DFT (r2SCAN) gives CoRh2Mo (Amm2) (remark: another spin order may be lower) a magnetic moment of 1.33 μB/formula unit.
DFT (PBEsol) gives PtIrMgSi2 (P4/nmm) a magnetic moment of 0.00 μB/formula unit.
LDA (VWN) gives Gd3HfO (P-4m2) a net moment of 0.00 μB/formula unit.
DFT (r2SCAN) predicts that VRh2Ge (Pmmn) has a magnetic moment per formula unit of 0.00 μB.